| crystal | space group | case | method | remark | result |
|---|---|---|---|---|---|
| Nb3IrRu2 | #123 | - | DFT-PBEsol | - | min. optical phonon freq. at Γ (imag. as negative) 62.15 1/cm |
| TmIr2P2 | P4/nmm | - | DFT (r2SCAN) | - | ħω_p (r²SCAN) 3.84 eV; line resistivity at 8 nm linewidth and 300 K (square cross-section, r2SCAN) 55.3 uOhm cm; ρ_ph(77 K) from Ziman's formula with r2SCAN 6.64 uOhm cm; Drude mean free time of electrons at 300 K from the r2SCAN functional 7.9 fs; r2SCAN phonon-limited TCR at 300 K 0.374 % per K; resistivity anisotropy ρ_max/ρ_min (r2SCAN) 1.76 |
| BaSnO2S (212) | #123 | - | r²SCAN+rVV10 | perhaps lowered by a distortion | E_surf 0.50 J/m2 |
| CsRbIn2O2 (010) | #8 | 5.3 Å thin film | TASK | doubtful: the cells may differ in a second way, such as a distortion that only some of them made, so their differences needn't come from the stated change | theoretical direct band gap 1.689 eV |
| gaspéite (NiCO3) | - | -1% uniaxial deformation along [1-100] | SCAN | not the ground state | magnetic moment per atom 0.40 μB/atom |
| CaZrZn17 | #160 | - | DFT (r2SCAN) | - | theoretical E_g 0.00 eV |
| P-3m1 BaMg2Bi2 (0001) with a P6/mmm YCu5 (0001) overlayer | - | - | r²SCAN+rVV10 | this method failed a lab check: work of separation | ideal work of separation (W_sep) 2.02 J/m2 |
| ZnMnTi2O6 | #146 | - | Boltzmann equation in the hybrid HSE06 | - | proportion of lattice thermal conductivity due to interband phonon tunnelling at 300 K (Boltzmann transport, HSE06) 11.34 %; average fractional linewidth Γ/ω at T = 300 K from the HSE06 phonon BTE 3.42 % |
| Co2C | Pnnm | (001) surface, 5.7 Å film | DFT-PBEsol | - | density of states N(E) averaged over approximately E_F ± 0.2 eV 1.284 states/eV per atom; spin polarization near E_F -55.90 %; largest atomic spin magnetic moment 1.009 μ_B |
| DyPt4In4 | #194 | - | DFT (r2SCAN) | - | unscreened plasma frequency 5.1 eV; root-mean-square Fermi velocity 0.74 ×10⁶ m/s; electronic density of states N(E_F) for both spin directions 0.37 per eV per atom; electron-phonon coupling parameter λ_ep 0.32; transport EPC parameter 0.33; λ_tr-weighted median phonon energy 10 meV |
| Li2HgCdF6 | Cm | - | DFT (r2SCAN) | - | energy spacing of the two uppermost valence bands 0.00 eV |
| YRu2Zn2B | #123 | - | DFT (r2SCAN) | - | perceptual lightness L* 74; color coordinate a* -2; b* (CIELAB color) 2; C*_ab 3 |